Calculations on Au₃BiCa (Cmcm) with DFT (r2SCAN) yield a mean net atomic charge of Ca from Bader analysis of 1.49 e, a mean net atomic charge of Au from Bader analysis of -0.68 e and a mean net atomic charge of Bi from Bader analysis of 0.54 e. Calculations on FeLaNiSi₂ (I4̄m2) with DFT (r2SCAN) yield a mean net atomic charge of La from Bader analysis of 1.52 e, a mean net atomic charge of Fe from Bader analysis of -0.10 e, a mean net atomic charge of Ni from Bader analysis of -0.52 e and a mean net atomic charge of Si from Bader analysis of -0.45 e. With r2SCAN+rVV10, we obtain for RbAgSrI4 (P21/m) a mean net atomic charge of Rb from Bader analysis of 0.84 e, a mean net atomic charge of Ag from Bader analysis of 0.26 e, a mean net atomic charge of Sr from Bader analysis of 1.57 e and a mean net atomic charge of I from Bader analysis of -0.67 e. Calculations on B₄HfV₃ (Pmm2) with DFT (r2SCAN) yield a mean net atomic charge of Hf from Bader analysis of 1.42 e, a mean net atomic charge of V from Bader analysis of 1.02 e and a mean net atomic charge of B from Bader analysis of -1.12 e. With r2SCAN+rVV10, we obtain for C₁₈H₁₃ClN₂O₂ (P1̄) a mean net atomic charge of C from Bader analysis of 0.18 e, a mean net atomic charge of H from Bader analysis of 0.21 e, a mean net atomic charge of O from Bader analysis of -1.21 e, a mean net atomic charge of N from Bader analysis of -1.34 e and a mean net atomic charge of Cl from Bader analysis of -0.76 e. With DFT (r2SCAN), we obtain for Ta2VRu5 (Pbam) a mean net atomic charge of Ta from Bader analysis of 1.40 e, a mean net atomic charge of V from Bader analysis of 1.17 e and a mean net atomic charge of Ru from Bader analysis of -0.79 e. With DFT (r2SCAN), we obtain for Ga₃IrLa₃Si₂ (P6̄2m) a mean net atomic charge of La from Bader analysis of 1.39 e, a mean net atomic charge of Ir from Bader analysis of -1.52 e, a mean net atomic charge of Ga from Bader analysis of 0.01 e and a mean net atomic charge of Si from Bader analysis of -1.34 e. Calculations on Bi₂HLiSr₃ (Pnma) with r2SCAN+rVV10 yield a mean net atomic charge of Li from Bader analysis of 0.85 e, a mean net atomic charge of Sr from Bader analysis of 1.39 e, a mean net atomic charge of Bi from Bader analysis of -2.10 e and a mean net atomic charge of H from Bader analysis of -0.82 e. With r2SCAN+rVV10, we obtain for AgCl₄OOs (P1̄) a mean net atomic charge of Ag from Bader analysis of 0.71 e, a mean net atomic charge of Os from Bader analysis of 1.90 e, a mean net atomic charge of O from Bader analysis of -0.88 e and a mean net atomic charge of Cl from Bader analysis of -0.43 e. Calculations on Rh₄Zn₃Zr₂ (C2/m) with DFT (r2SCAN) yield a mean net atomic charge of Zr from Bader analysis of 1.67 e, a mean net atomic charge of Rh from Bader analysis of -0.94 e and a mean net atomic charge of Zn from Bader analysis of 0.14 e. Calculations on HfKO₃Rb (C2/c) with DFT (r2SCAN) yield a mean net atomic charge of Rb from Bader analysis of 0.85 e, a mean net atomic charge of K from Bader analysis of 0.83 e, a mean net atomic charge of Hf from Bader analysis of 2.54 e and a mean net atomic charge of O from Bader analysis of -1.40 e. With DFT (r2SCAN), we obtain for Ga₃Ge₂PdSr₃ (P6̄2m) a mean net atomic charge of Sr from Bader analysis of 1.32 e, a mean net atomic charge of Pd from Bader analysis of -0.98 e, a mean net atomic charge of Ga from Bader analysis of -0.15 e and a mean net atomic charge of Ge from Bader analysis of -1.26 e. With r2SCAN+rVV10, we obtain for TbBr (terbium monobromide) (R3̄m) a mean net atomic charge of Tb from Bader analysis of 0.73 e and a mean net atomic charge of Br from Bader analysis of -0.73 e. Calculations on B₆Ba₂FNa₃O₁₂ (P6₃/m) with DFT (r2SCAN) yield a mean net atomic charge of Na from Bader analysis of 0.89 e, a mean net atomic charge of Ba from Bader analysis of 1.68 e, a mean net atomic charge of B from Bader analysis of 2.40 e, a mean net atomic charge of O from Bader analysis of -1.63 e and a mean net atomic charge of F from Bader analysis of -0.87 e. Calculations on Ba₂GeO₄ (barium orthogermanate) (P2₁/c) with DFT (r2SCAN) yield a mean net atomic charge of Ba from Bader analysis of 1.60 e, a mean net atomic charge of Ge from Bader analysis of 2.35 e and a mean net atomic charge of O from Bader analysis of -1.39 e. Calculations on CaO₁₂Pu₃Rb₂ (P1̄) with r2SCAN+U yield a mean net atomic charge of Rb from Bader analysis of 0.91 e, a mean net atomic charge of Ca from Bader analysis of 1.64 e, a mean net atomic charge of Pu from Bader analysis of 2.76 e and a mean net atomic charge of O from Bader analysis of -0.98 e. Calculations on CuZn2SeO6 (C2/c) with r2SCAN+U yield a mean net atomic charge of Cu from Bader analysis of 1.25 e, a mean net atomic charge of Zn from Bader analysis of 1.38 e, a mean net atomic charge of Se from Bader analysis of 2.90 e and a mean net atomic charge of O from Bader analysis of -1.15 e. With r2SCAN+rVV10, we obtain for AuCrTe₄ (P2/m) a mean net atomic charge of Au from Bader analysis of -0.26 e, a mean net atomic charge of Cr from Bader analysis of 0.98 e and a mean net atomic charge of Te from Bader analysis of -0.18 e. Calculations on Au₃Ba₃Ga (C2/m) with DFT (r2SCAN) yield a mean net atomic charge of Ba from Bader analysis of 1.23 e, a mean net atomic charge of Au from Bader analysis of -1.22 e and a mean net atomic charge of Ga from Bader analysis of -0.04 e. With r2SCAN+rVV10, we obtain for K₂ZnBr₄ (potassium tetrabromozincate) (P2₁/m) a mean net atomic charge of K from Bader analysis of 0.86 e, a mean net atomic charge of Zn from Bader analysis of 1.00 e and a mean net atomic charge of Br from Bader analysis of -0.68 e. With DFT (r2SCAN), we obtain for Mg3Au2Zn4 (C2/m) a mean net atomic charge of Mg from Bader analysis of 1.56 e, a mean net atomic charge of Au from Bader analysis of -1.83 e and a mean net atomic charge of Zn from Bader analysis of -0.25 e. With r2SCAN+rVV10, we obtain for Fr₂MnSe₂ (Ibam) a mean net atomic charge of Fr from Bader analysis of 0.77 e, a mean net atomic charge of Mn from Bader analysis of 1.04 e and a mean net atomic charge of Se from Bader analysis of -1.29 e. With r2SCAN+rVV10, we obtain for Rb6Sn3Cl14 (P3) a mean net atomic charge of Rb from Bader analysis of 0.87 e, a mean net atomic charge of Sn from Bader analysis of 1.57 e and a mean net atomic charge of Cl from Bader analysis of -0.71 e. With DFT (r2SCAN), we obtain for MgZn2-type Re₂Tb a mean net atomic charge of Tb from Bader analysis of 1.47 e and a mean net atomic charge of Re from Bader analysis of -0.73 e. Calculations on KYF4 (P31) with DFT (r2SCAN) yield a mean net atomic charge of K from Bader analysis of 0.90 e, a mean net atomic charge of Y from Bader analysis of 2.40 e and a mean net atomic charge of F from Bader analysis of -0.83 e. Calculations on O₆SbSrV (P3̄1c) with DFT (r2SCAN) yield a mean net atomic charge of Sr from Bader analysis of 1.72 e, a mean net atomic charge of V from Bader analysis of 2.39 e, a mean net atomic charge of Sb from Bader analysis of 3.06 e and a mean net atomic charge of O from Bader analysis of -1.19 e. Calculations on GaI₃Li (P2₁/m) with r2SCAN+rVV10 yield a mean net atomic charge of Li from Bader analysis of 0.91 e, a mean net atomic charge of Ga from Bader analysis of 0.76 e and a mean net atomic charge of I from Bader analysis of -0.56 e. Calculations on HfLiS₄Sn (Imma) with DFT (r2SCAN) yield a mean net atomic charge of Li from Bader analysis of 0.90 e, a mean net atomic charge of Hf from Bader analysis of 2.24 e, a mean net atomic charge of Sn from Bader analysis of 1.44 e and a mean net atomic charge of S from Bader analysis of -1.14 e. Calculations on Y2CrAuC (P4/mmm) with DFT (r2SCAN) yield a mean net atomic charge of Y from Bader analysis of 1.76 e, a mean net atomic charge of Cr from Bader analysis of 0.50 e, a mean net atomic charge of Au from Bader analysis of -1.95 e and a mean net atomic charge of C from Bader analysis of -2.07 e. With DFT (r2SCAN), we obtain for Ag3Au4Ga (I4/mmm) a mean net atomic charge of Ag from Bader analysis of 0.20 e, a mean net atomic charge of Au from Bader analysis of -0.30 e and a mean net atomic charge of Ga from Bader analysis of 0.63 e. Calculations on K2NaRhCl6 (P-3m1) with r2SCAN+rVV10 yield a mean net atomic charge of K from Bader analysis of 0.89 e, a mean net atomic charge of Na from Bader analysis of 0.87 e, a mean net atomic charge of Rh from Bader analysis of 0.99 e and a mean net atomic charge of Cl from Bader analysis of -0.61 e. Calculations on Al₂S₄Sn (Cccm) with DFT (r2SCAN) yield a mean net atomic charge of Al from Bader analysis of 2.35 e, a mean net atomic charge of Sn from Bader analysis of 1.20 e and a mean net atomic charge of S from Bader analysis of -1.47 e.